Calculated properties

crystal; space group; functional; result
orthorhombic KMnHfS3; Cmcm; r2SCAN; "N_3d(EF) of Mn in states/(eV·Mn atom) 0.37; N_5d(EF) of Hf in states/(eV·Hf atom) 0.64; N_3p(EF) of S in states/(eV·S atom) 0.047"
orthorhombic Sc3TaCo4; Pmmm; r2SCAN; "N_3d(EF) of Sc in states/(eV·Sc atom) 0.25; N_5d(EF) of Ta in states/(eV·Ta atom) 0.43; N_3d(EF) of Co in states/(eV·Co atom) 0.13"
orthorhombic BaAu2Ga5; Immm; r2SCAN; "N_5d(EF) of Ba in states/(eV·Ba atom) 0.27; N_5d(EF) of Au in states/(eV·Au atom) 0.10; N_4s(EF) of Ga in states/(eV·Ga atom) 0.085; N_4p(EF) of Ga in states/(eV·Ga atom) 0.27"
triclinic Au8ZnGa2; P-1; r2SCAN; "N_5d(EF) of Au in states/(eV·Au atom) 0.064; N_3d(EF) of Zn in states/(eV·Zn atom) 0.004; N_4s(EF) of Ga in states/(eV·Ga atom) 0.090; N_4p(EF) of Ga in states/(eV·Ga atom) 0.31"
monoclinic KPd2P2; C2/m; r2SCAN; "N_4d(EF) of Pd in states/(eV·Pd atom) 0.21; N_3p(EF) of P in states/(eV·P atom) 0.35"
D011 NiAl3; -; r2SCAN; "N_3d(EF) of Ni in states/(eV·Ni atom) 0.23; N_3p(EF) of Al in states/(eV·Al atom) 0.19"
orthorhombic LaMgBi3; Pbcm; r2SCAN+rVV10; "N_5d(EF) of La in states/(eV·La atom) 0.43; N_4f(EF) of La in states/(eV·La atom) 0.097; N_6s(EF) of Bi in states/(eV·Bi atom) 0.029; N_6p(EF) of Bi in states/(eV·Bi atom) 0.48"
tetragonal MgHf2Nb; P4/mmm; r2SCAN; "N_5d(EF) of Hf in states/(eV·Hf atom) 1.07; N_4d(EF) of Nb in states/(eV·Nb atom) 1.28"
HfNb2C2; Immm; r2SCAN; "N_5d(EF) of Hf in states/(eV·Hf atom) 0.24; N_4d(EF) of Nb in states/(eV·Nb atom) 0.47; N_2p(EF) of C in states/(eV·C atom) 0.067"
monoclinic V2Pd8Sb; C2/m; r2SCAN; "N_3d(EF) of V in states/(eV·V atom) 1.45; N_4d(EF) of Pd in states/(eV·Pd atom) 0.34; N_5s(EF) of Sb in states/(eV·Sb atom) 0.059; N_5p(EF) of Sb in states/(eV·Sb atom) 0.36"
WRuPd; Cmcm; r2SCAN; "N_5d(EF) of W in states/(eV·W atom) 0.81; N_4d(EF) of Ru in states/(eV·Ru atom) 0.81; N_4d(EF) of Pd in states/(eV·Pd atom) 0.33"
V6NS2; C2/m; r2SCAN; "N_3d(EF) of V in states/(eV·V atom) 0.97; N_2p(EF) of N in states/(eV·N atom) 0.079; N_3p(EF) of S in states/(eV·S atom) 0.10"
Mg2Cu7Al12; P-6; r2SCAN; "N_3d(EF) of Cu in states/(eV·Cu atom) 0.063; N_3p(EF) of Al in states/(eV·Al atom) 0.23"
orthorhombic Sr2YCu3O7; Pmmm; r2SCAN; "N_4d(EF) of Sr in states/(eV·Sr atom) 0.013; N_4d(EF) of Y in states/(eV·Y atom) 0.009; N_3d(EF) of Cu in states/(eV·Cu atom) 0.34; N_2p(EF) of O in states/(eV·O atom) 0.16"
tetragonal YMn4Ga4Al4; I4/mmm; r2SCAN; "N_4d(EF) of Y in states/(eV·Y atom) 0.46; N_3d(EF) of Mn in states/(eV·Mn atom) 0.86; N_4s(EF) of Ga in states/(eV·Ga atom) 0.037; N_4p(EF) of Ga in states/(eV·Ga atom) 0.22; N_3p(EF) of Al in states/(eV·Al atom) 0.16"
tetragonal BaSr2Mg3; P4/mmm; r2SCAN; "N_5d(EF) of Ba in states/(eV·Ba atom) 1.09; N_4d(EF) of Sr in states/(eV·Sr atom) 0.99"
tetragonal La2Ni3AgSb4; P-4m2; r2SCAN; "N_5d(EF) of La in states/(eV·La atom) 0.30; N_4f(EF) of La in states/(eV·La atom) 0.10; N_3d(EF) of Ni in states/(eV·Ni atom) 0.47; N_4d(EF) of Ag in states/(eV·Ag atom) 0.057; N_5s(EF) of Sb in states/(eV·Sb atom) 0.024; N_5p(EF) of Sb in states/(eV·Sb atom) 0.25"
orthorhombic Rh6CuIn5; Cmmm; r2SCAN; "N_4d(EF) of Rh in states/(eV·Rh atom) 0.27; N_3d(EF) of Cu in states/(eV·Cu atom) 0.17; N_5s(EF) of In in states/(eV·In atom) 0.011; N_5p(EF) of In in states/(eV·In atom) 0.097"
tetragonal HfTiPd14; P4/mmm; r2SCAN; "N_5d(EF) of Hf in states/(eV·Hf atom) 0.39; N_3d(EF) of Ti in states/(eV·Ti atom) 0.75; N_4d(EF) of Pd in states/(eV·Pd atom) 0.76"
trigonal Hf3ZrSn2C2; P3m1; r2SCAN; "N_5d(EF) of Hf in states/(eV·Hf atom) 0.50; N_4d(EF) of Zr in states/(eV·Zr atom) 0.65; N_5s(EF) of Sn in states/(eV·Sn atom) 0.023; N_5p(EF) of Sn in states/(eV·Sn atom) 0.22; N_2p(EF) of C in states/(eV·C atom) 0.061"
rhombohedral Ba2Pt6SiP; R-3m; r2SCAN; "N_5d(EF) of Ba in states/(eV·Ba atom) 0.29; N_5d(EF) of Pt in states/(eV·Pt atom) 0.26; N_3p(EF) of Si in states/(eV·Si atom) 0.40; N_3p(EF) of P in states/(eV·P atom) 0.14"
orthorhombic Sr2InSn5; Immm; r2SCAN; "N_4d(EF) of Sr in states/(eV·Sr atom) 0.27; N_5s(EF) of In in states/(eV·In atom) 0.11; N_5p(EF) of In in states/(eV·In atom) 0.32; N_5s(EF) of Sn in states/(eV·Sn atom) 0.077; N_5p(EF) of Sn in states/(eV·Sn atom) 0.41"
SrMgRu2Ge2; P4mm; r2SCAN; "N_4d(EF) of Sr in states/(eV·Sr atom) 0.24; N_4d(EF) of Ru in states/(eV·Ru atom) 0.52; N_4s(EF) of Ge in states/(eV·Ge atom) 0.032; N_4p(EF) of Ge in states/(eV·Ge atom) 0.29"
monoclinic Sr2Pd6GeBi; C2/m; r2SCAN; "N_4d(EF) of Sr in states/(eV·Sr atom) 0.19; N_4d(EF) of Pd in states/(eV·Pd atom) 0.28; N_4s(EF) of Ge in states/(eV·Ge atom) 0.020; N_4p(EF) of Ge in states/(eV·Ge atom) 0.55; N_6s(EF) of Bi in states/(eV·Bi atom) 0.029; N_6p(EF) of Bi in states/(eV·Bi atom) 0.78"